trigonal catangasite (Ca$_3$Ga$_3$TaSi$_2$O$_{14}$) (P321) by TASK → calculated TASK lowest direct band gap minus fundamental band gap 0.10 eV